G0W0 from r2SCAN predicts that Ti2VO5 (C2/c) (start: r²SCAN) has a spin splitting of the conduction band edge (r2SCAN+G0W0) of 0.00 eV and a quasiparticle spin splitting of the VB edge in r²SCAN-based G_0W_0 of 0.00 eV. r2SCAN+rVV10 predicts that Sr4SnSe5 (I4) has an average Sr Bader charge of 1.50 e, an average Sn Bader charge of 0.91 e and an average Se Bader charge of -1.39 e.